| Crystal | Space group | Functional | Equilibrium crystal shape (ECS) flatness |
|---|---|---|---|
| ZrNa<sub>4</sub>Se<sub>4</sub> | #137 | r2SCAN+rVV10 | 1 |